Calculated properties

Ta2Ga in P6_3/mmc, no. 194 was studied in DFT-PBEsol, where its elastic constant C33 equals 403.1 GPa, its elastic constant C44 equals 43.77 GPa, its Poisson's ratio (Hill average) equals 0.374, its longitudinal speed of sound in a polycrystal equals 4.282 km/s, its transverse speed of sound in a polycrystal equals 1.923 km/s and its elastic Debye temperature equals 253.9 K. Within DFT (r2SCAN), FrKNaBi in P-3m1, no. 164 is found to have an elastic constant C33 of 11.17 GPa, an elastic constant C44 of 7.24 GPa, a Poisson's ratio (Hill average) of 0.230, a longitudinal speed of sound in a polycrystal of 2.098 km/s, a transverse speed of sound in a polycrystal of 1.242 km/s and an elastic Debye temperature of 114.7 K. Within revPBE0+SOC, ThCdNAs in R-3m, no. 166 is found to have an elastic constant C33 of 144.9 GPa, an elastic constant C44 of 52.51 GPa, a Poisson's ratio (Hill average) of 0.265, a longitudinal speed of sound in a polycrystal of 4.257 km/s, a transverse speed of sound in a polycrystal of 2.407 km/s and an elastic Debye temperature of 288.6 K. VRuGa in P6_3/mmc, no. 194 (lattice fixed to that of VNiGa) was studied in hybrid DFT (HSE06), where its elastic constant C33 equals 504.4 GPa, its elastic constant C44 equals 29.21 GPa, its Poisson's ratio (Hill average) equals 0.388, its longitudinal speed of sound in a polycrystal equals 6.452 km/s, its transverse speed of sound in a polycrystal equals 2.758 km/s and its elastic Debye temperature equals 400.2 K. Within SCAN, orthorhombic OsB2 in Pmmn, no. 59 is found to have an elastic constant C33 of 793 GPa, an elastic constant C44 of 181 GPa and an elastic constant C66 of 211 GPa. CoF2 in P4_2/mnm, no. 136 was studied in MS2, where its elastic constant C33 equals 202 GPa, its elastic constant C44 equals 36.6 GPa and its elastic constant C66 equals 87.4 GPa. scheelite-type LiLuF4 was studied in HSEsol, where its elastic constant C33 equals 185 GPa, its elastic constant C44 equals 44.2 GPa and its elastic constant C66 equals 23.8 GPa. Within DFT (r2SCAN), Ba2P in I4/mmm, no. 139 is found to have an elastic constant C33 of 79.89 GPa, an elastic constant C44 of 11.71 GPa, a Poisson's ratio (Hill average) of 0.258, a longitudinal speed of sound in a polycrystal of 3.286 km/s, a transverse speed of sound in a polycrystal of 1.876 km/s and an elastic Debye temperature of 188.2 K.